Calculated properties

Ta2CrIr (P4/mmm) (at 16 GPa) was studied in MACE-MPA-0 (machine-learned potential), where its lowest optical phonon at the zone centre (negative if imaginary) equals 100.2 cm⁻¹.
ZnO (P6$_{3}$mc, #186) was studied in DFT (PBEsol), where its lowest optical phonon at the zone centre (negative if imaginary) equals 30.06 cm⁻¹.